## NiSnF₆ [#148]
LDA results
net spin moment: 0.25 Bohr magnetons per atom

## In₂NbO₅ [#62]
r²SCAN results
remark: the magnetic order is undecided
net spin moment: 0.07 Bohr magnetons per atom

## Fe₂AlSi(110) slab [#123], 3.9 Å film
MGGAC results
net spin moment: 1.21 Bohr magnetons per atom

## Ni2AlSi3 [P-3m1]
r²SCAN results
net spin moment: 0.00 Bohr magnetons per atom

## Pt₄Ge [#139]
r²SCAN results
net spin moment: 0.09 Bohr magnetons per atom

## GdPaO₄ [#166]
r²SCAN results
net spin moment: 0.00 Bohr magnetons per atom

## Ti3Ni3Zn2Ga [Amm2]
r²SCAN results
net spin moment: 0.00 Bohr magnetons per atom

## Mn₃Fe(PO₄)₄ [#8]
r2SCAN+U results
net spin moment: 0.00 Bohr magnetons per atom

## Mg₂SeS [#62]
SCAN results
net spin moment: 0.00 Bohr magnetons per atom

## USnSe₄ [#12]
r2SCAN+rVV10 results
net spin moment: 0.00 Bohr magnetons per atom

## Ti₁₁Rh₉Pt₄ [#65]
r²SCAN results
net spin moment: 0.06 Bohr magnetons per atom

## Eu₃Mg₂Cu₂P₄ [#164], on the lattice of Ba3Mg2Cu2P4
r²SCAN results
net spin moment: 1.91 Bohr magnetons per atom